Simulation summary

1. Ba2Sr2Pd [P4/mmm], neutral palladium vacancy, 30-atom cell: DFT (r2SCAN) mean outward shift of the defect site's first shell of neighbours 0.088 Å, largest shift of a host atom 0.103 Å
2. Ba3Bi2(PO4)4 [C2/c]: DFT (r2SCAN) rms displacement along one axis at 0 K (Ba) 0.039 Å, rms displacement along one axis at 0 K (Bi) 0.034 Å, rms displacement along one axis at 0 K (P) 0.043 Å, rms displacement along one axis at 0 K (O) 0.064 Å